Simulation summary

r²SCAN+U predicts that MnRuO4 (space group I41md) has an energy above hull (E_hull) of 8 meV per atom and a calculated density of 6.06 g/cm3.
r²SCAN+rVV10 gives tetradymite-type Sb2Te2Se an energy above hull (E_hull) of 0.0 meV per atom, an E_coh per atom of 2.86 eV per atom, a calculated density of 6.18 g/cm3 and a formation energy with SOC of -0.189 eV per atom.